First-principles data

[r2SCAN+rVV10] ordered NaInSe1.5S0.5 in C2, No. 5 (remark: has imaginary modes): most imaginary phonon frequency = -13 cm-1, highest phonon frequency = 345 cm-1, highest longitudinal phonon frequency at gamma = 345 cm-1
[r2SCAN+U] Cu2CoO3 in Pmmn, at 600 K: median speed (heat carriers along the best direction) = 2.6 km/s, median lifetime (heat carriers along the best direction) = 2.4 ps
[the study of adsorption in HSE06+D4 (starting from r2SCAN+rVV10's structures)] InScSe2 in R-3m, No. 166, (10-14) surface, slab: large: adsorption energy of H by HSE06+D4 = 1.27 eV
[PET-OMAD-S (machine-learned potential)] Zr2RuIn in P4/mmm, at 8 GPa (remark: without LO-TO splitting): top optical phonon = 218 cm-1